DFT results

r2SCAN predicts that In3 Mg3 Rh2 Ru1 [P-62m] has an imaginary part of the dielectric constant due to interband transitions at 3 eV of 11 and an imaginary part of the dielectric constant due to interband transitions at 5 eV of 6.5.
r2SCAN predicts that Cu5 Ni1 Sc6 [Cmmm] has an imaginary part of the dielectric constant due to interband transitions at 0.5 eV of 81, an imaginary part of the dielectric constant due to interband transitions at 0.75 eV of 27, an imaginary part of the dielectric constant due to interband transitions at 1 eV of 11, an imaginary part of the dielectric constant due to interband transitions at 1.25 eV of 6.2, an imaginary part of the dielectric constant due to interband transitions at 1.5 eV of 5.8 and an imaginary part of the dielectric constant due to interband transitions at 2 eV of 6.4.
r2SCAN gives Au4 Mg2 Pd1 [I4/mmm] an imaginary part of the dielectric constant due to interband transitions at 3 eV of 7.5 and an imaginary part of the dielectric constant due to interband transitions at 5 eV of 4.5.
r2SCAN predicts that In1 Pd4 Sn12 [Im-3] has an imaginary part of the dielectric constant due to interband transitions at 0.5 eV of 171, an imaginary part of the dielectric constant due to interband transitions at 0.75 eV of 108, an imaginary part of the dielectric constant due to interband transitions at 1 eV of 83, an imaginary part of the dielectric constant due to interband transitions at 1.25 eV of 41, an imaginary part of the dielectric constant due to interband transitions at 1.5 eV of 30 and an imaginary part of the dielectric constant due to interband transitions at 2 eV of 25.
r2SCAN gives As2 Cu1 Ni1 [P-3m1] an imaginary part of the dielectric constant due to interband transitions at 3 eV of 9.8 and an imaginary part of the dielectric constant due to interband transitions at 5 eV of 6.7.
r2SCAN gives Cu1 Ga3 Pd12 [P4/mmm] an imaginary part of the dielectric constant due to interband transitions at 0.5 eV of 133, an imaginary part of the dielectric constant due to interband transitions at 0.75 eV of 86, an imaginary part of the dielectric constant due to interband transitions at 1 eV of 44, an imaginary part of the dielectric constant due to interband transitions at 1.25 eV of 29, an imaginary part of the dielectric constant due to interband transitions at 1.5 eV of 23 and an imaginary part of the dielectric constant due to interband transitions at 2 eV of 21.
r2SCAN+rVV10 predicts that As2 Sr2 Zn1 [P-6m2] has an imaginary part of the dielectric constant due to interband transitions at 0.5 eV of 10, an imaginary part of the dielectric constant due to interband transitions at 0.75 eV of 6.8, an imaginary part of the dielectric constant due to interband transitions at 1 eV of 3.2, an imaginary part of the dielectric constant due to interband transitions at 1.25 eV of 5.2, an imaginary part of the dielectric constant due to interband transitions at 1.5 eV of 5.3 and an imaginary part of the dielectric constant due to interband transitions at 2 eV of 6.8.
r2SCAN gives Mg3 Sn5 [Cmmm] an imaginary part of the dielectric constant due to interband transitions at 0.5 eV of 134, an imaginary part of the dielectric constant due to interband transitions at 0.75 eV of 89, an imaginary part of the dielectric constant due to interband transitions at 1 eV of 65, an imaginary part of the dielectric constant due to interband transitions at 1.25 eV of 46, an imaginary part of the dielectric constant due to interband transitions at 1.5 eV of 40 and an imaginary part of the dielectric constant due to interband transitions at 2 eV of 20.
r2SCAN predicts that Cu1 Ga2 Ir3 Mg3 [P-62m] has an imaginary part of the dielectric constant due to interband transitions at 0.5 eV of 49, an imaginary part of the dielectric constant due to interband transitions at 0.75 eV of 31, an imaginary part of the dielectric constant due to interband transitions at 1 eV of 26, an imaginary part of the dielectric constant due to interband transitions at 1.25 eV of 22, an imaginary part of the dielectric constant due to interband transitions at 1.5 eV of 22 and an imaginary part of the dielectric constant due to interband transitions at 2 eV of 14.
r2SCAN gives Ga2 Sr2 Zn1 [C2/m] an imaginary part of the dielectric constant due to interband transitions at 3 eV of 11 and an imaginary part of the dielectric constant due to interband transitions at 5 eV of 4.4.
r2SCAN predicts that Sr2 Zn7 [R-3m] has an imaginary part of the dielectric constant due to interband transitions at 3 eV of 9.2 and an imaginary part of the dielectric constant due to interband transitions at 5 eV of 4.3.
r2SCAN gives Sc4MnGa3 [R-3m] an imaginary part of the dielectric constant due to interband transitions at 3 eV of 14 and an imaginary part of the dielectric constant due to interband transitions at 5 eV of 8.5.
r2SCAN gives Bi1 La1 Pd2 [Pmmn] an imaginary part of the dielectric constant due to interband transitions at 3 eV of 11 and an imaginary part of the dielectric constant due to interband transitions at 5 eV of 10.
r2SCAN predicts that Ni4 Pt3 Ti1 [I4/mmm] has an imaginary part of the dielectric constant due to interband transitions at 0.5 eV of 119, an imaginary part of the dielectric constant due to interband transitions at 0.75 eV of 96, an imaginary part of the dielectric constant due to interband transitions at 1 eV of 70, an imaginary part of the dielectric constant due to interband transitions at 1.25 eV of 51, an imaginary part of the dielectric constant due to interband transitions at 1.5 eV of 45 and an imaginary part of the dielectric constant due to interband transitions at 2 eV of 30.
r2SCAN+rVV10 predicts that Bi1 Mg1 Y2 [P4/mmm] has an imaginary part of the dielectric constant due to interband transitions at 3 eV of 13 and an imaginary part of the dielectric constant due to interband transitions at 5 eV of 6.7.
r2SCAN predicts that LaRu2SiP [I4mm] has an imaginary part of the dielectric constant due to interband transitions at 3 eV of 12 and an imaginary part of the dielectric constant due to interband transitions at 5 eV of 9.8.